First-principles data

Formula & Space group & System & Theory & Remark & Result \\
\hline
Bi$_{2}$Ge$_{2}$S$_{5}$ & P$\bar{3}$m1 & holes & r²SCAN+SOC & The undoped crystal's own electrons and holes change the coefficient by 10 μV/K or more up to 10¹⁹ per cm³ at 600 K and up to 10²⁰ at 900 K, and the second set's often at heavier doping and lower temperature too. Those values hang on the gap, and on giving electrons and holes the same relaxation time. r2SCAN usually makes a gap too narrow. HSE06 gives these bands a gap of 0.62 eV & maximum power factor divided by relaxation time at 300 K 20 ×10¹⁰ W/(m K² s); maximum power factor divided by relaxation time at 600 K 41 ×10¹⁰ W/(m K² s) \\
In(TeO$_{3}$)Cl & P2$_{1}$/c & electron carriers & r²SCAN+SOC & - & maximum power factor divided by relaxation time at 300 K 13 ×10¹⁰ W/(m K² s); maximum power factor divided by relaxation time at 600 K 30 ×10¹⁰ W/(m K² s); maximum power factor divided by relaxation time at 900 K 41 ×10¹⁰ W/(m K² s) \\
SrTeO$_{3}$·H$_{2}$O & P2$_{1}$/c & electron carriers & r²SCAN+SOC & - & maximum power factor divided by relaxation time at 300 K 6.0 ×10¹⁰ W/(m K² s); maximum power factor divided by relaxation time at 600 K 12 ×10¹⁰ W/(m K² s); maximum power factor divided by relaxation time at 900 K 14 ×10¹⁰ W/(m K² s) \\
Zn3BeTe4 & P-43m & holes & HSE06+SOC & - & maximum power factor divided by relaxation time at 300 K 5.9 ×10¹⁰ W/(m K² s); maximum power factor divided by relaxation time at 600 K 17 ×10¹⁰ W/(m K² s); maximum power factor divided by relaxation time at 900 K 32 ×10¹⁰ W/(m K² s) \\
Zn$_{2}$OSe & I$\bar{4}$2d & holes & HSE06+SOC & - & maximum power factor divided by relaxation time at 300 K 18 ×10¹⁰ W/(m K² s); maximum power factor divided by relaxation time at 600 K 37 ×10¹⁰ W/(m K² s); maximum power factor divided by relaxation time at 900 K 48 ×10¹⁰ W/(m K² s) \\
Cu$_{2}$Al$_{2}$Te$_{3}$S & C2 & electron carriers & r²SCAN+SOC & - & (S²σ/τ)_max at T = 300 K subject to abs(S) ≥ 100 μV/K 1.9 ×10¹⁰ W/(m K² s); (S²σ/τ)_max at T = 600 K subject to abs(S) ≥ 100 μV/K 29 ×10¹⁰ W/(m K² s) \\
PtIn$_{6}$Si$_{2}$O$_{9}$ & Fm$\bar{3}$m & electron carriers & HSE06+SOC & - & maximum power factor divided by relaxation time at 300 K 7.9 ×10¹⁰ W/(m K² s); maximum power factor divided by relaxation time at 600 K 21 ×10¹⁰ W/(m K² s); maximum power factor divided by relaxation time at 900 K 37 ×10¹⁰ W/(m K² s) \\
Ca2HfZrN4 & P2/m & electrons & HSE06+SOC & - & maximum power factor divided by relaxation time at 300 K 9.9 ×10¹⁰ W/(m K² s); maximum power factor divided by relaxation time at 600 K 28 ×10¹⁰ W/(m K² s); maximum power factor divided by relaxation time at 900 K 50 ×10¹⁰ W/(m K² s) \\
BaCu4As2 & R-3m & electrons & r²SCAN+SOC & The undoped crystal's own electrons and holes change the coefficient by 10 μV/K or more up to 10²¹ per cm³ at 300 K, up to 10²¹ at 600 K and up to 10²¹ at 900 K, and the second set's often at heavier doping and lower temperature too. Those values hang on the overlap, and on giving electrons and holes the same relaxation time. r2SCAN can close a real gap & maximum power factor divided by relaxation time at 300 K 1.0 ×10¹⁰ W/(m K² s); maximum power factor divided by relaxation time at 600 K 2.4 ×10¹⁰ W/(m K² s) \\
La2MgPtO6 & R-3 & electrons & HSE06+SOC & - & maximum power factor divided by relaxation time at 300 K 14 ×10¹⁰ W/(m K² s); maximum power factor divided by relaxation time at 600 K 30 ×10¹⁰ W/(m K² s); maximum power factor divided by relaxation time at 900 K 37 ×10¹⁰ W/(m K² s) \\
BaGa$_{2}$Sb$_{2}$O$_{7}$ & R32 & holes & HSE06+SOC & - & maximum power factor divided by relaxation time at 300 K 5.5 ×10¹⁰ W/(m K² s); maximum power factor divided by relaxation time at 600 K 15 ×10¹⁰ W/(m K² s); maximum power factor divided by relaxation time at 900 K 21 ×10¹⁰ W/(m K² s) \\
Sr2CaBi2 & P-3m1 & electrons & r²SCAN+SOC & The undoped crystal's own electrons and holes change the coefficient by 10 μV/K or more up to 10¹⁸ per cm³ at 600 K and up to 10¹⁹ at 900 K, and the second set's often at heavier doping and lower temperature too. Those values hang on the gap, and on giving electrons and holes the same relaxation time. r2SCAN usually makes a gap too narrow. HSE06 gives these bands a gap of 0.32 eV & maximum power factor divided by relaxation time at 300 K 5.2 ×10¹⁰ W/(m K² s); maximum power factor divided by relaxation time at 600 K 16 ×10¹⁰ W/(m K² s); maximum power factor divided by relaxation time at 900 K 29 ×10¹⁰ W/(m K² s) \\